Computed values

formula; space group; theory; MAE/V [MJ/m³]; MCA energy [meV per magnetic atom]
rhombohedral MnPtF6; R-3; r2SCAN + SOC; 0.070; 0.046
trigonal TlFeW2O8; P-3m1; r2SCAN + SOC; -0.48; -0.62